DFT results

Au1 O1 S1 Y1 (space group Cmme, No. 67) / MACE-MPA-0+D3(BJ) (machine-learned potential) / GH: 41.41 GPa / modulus of elasticity (Hill average): 107.7 GPa / ν (Hill average): 0.300 / longitudinal acoustic velocity (polycrystalline average): 4.204 km s⁻¹ / aggregate shear-wave velocity VS: 2.245 km s⁻¹ / Debye temperature from elastic constants: 291.1 K